Calculated properties

## Pb$_2$AgCuS$_2$F$_2$ (space group P$\bar{4}$m2, No. 115)
hybrid DFT (HSE06) results
volume of the unit cell (8 atoms): 146.0 Å³
volume per atom: 18.25 Å³

## GdInO$_2$ (space group C2/m, No. 12)
DFT (r2SCAN) results
volume of the unit cell: 2352 Å³
number of formula units Z: 36

## MgV$_3$N (space group Pm$\bar{3}$m, No. 221)
DFT-PBEsol results
volume of the unit cell (5 atoms): 62.14 Å³
volume per atom: 12.43 Å³

## HfPtO$_4$ (space group I4$_1$md, No. 109)
HSEsol results
volume of the unit cell: 274.8 Å³
number of atoms in the cell: 24